Calculated properties

r²SCAN+rVV10 predicts that Rb4CuAgP2 [C2/m] has a magnitude of the Cu quadrupole coupling constant of 52.5 MHz, a frequency of the uppermost Cu NQR line of 26.2 MHz, a V_zz(Ag) of -23.9 ×10²¹ V/m², a quadrupole asymmetry parameter for silver of 0.07, a V_zz(P) of 2.38 ×10²¹ V/m² and a quadrupole asymmetry parameter for phosphorus of 0.08.
HISS predicts that tetragonal MnCs2F4 [I4/mmm] (remark: not the ground state) has a hole eff. mass (directional harmonic avg.) of 1.134 m₀, a modulus of rigidity (Hill average) of 15.70 GPa, an isotropic Young's modulus in the Voigt–Reuss–Hill (VRH) scheme of 40.98 GPa, a C11 of 66.11 GPa, a C12 of 25.31 GPa and a C13 of 21.02 GPa.
r²SCAN gives monoclinic AgSnO5P [C2/c] (temp. 300 K) a lattice contribution to the thermal conductivity parallel to a of 2.3 W/(m K), a b-direction phonon thermal conductivity k_ph of 2.4 W/(m K) and a lattice thermal conductivity κ_l in the c direction of 2.3 W/(m K).
PET-OMat-S (machine-learned potential) gives orthorhombic InPd4Cu [Cmmm] a volume per atom of 15.5 A^3/atom.
r²SCAN predicts that LuAlSi [Cmcm] has a volume per atom of 18.3 A^3/atom.
r²SCAN predicts that tetragonal Co9CaSi4 [I4/mcm] has a volume per atom of 12.1 A^3/atom.
r²SCAN gives tetragonal SnZn2Rh4Mn [P4/mmm] a nearest-neighbour Mn–Rh distance of 2.63 angstrom, a nearest-neighbour Rh–Zn distance of 2.63 angstrom and a nearest-neighbour Rh–Sn distance of 2.66 angstrom.
r²SCAN with HSE06 band edges gives C on N's site in YWN3 [C2/c] (site 8f at 0.14 0.5 0.44, in the growth that favours it most) (remark: further charges may be stable) a formation energy in the +3 charge state with the Fermi level at the valence band maximum of -1.36 eV, a formation energy in the 0 charge state with the Fermi level at the valence band maximum of 2.88 eV and a formation energy in the -1 charge state with the Fermi level at the valence band maximum of 3.94 eV.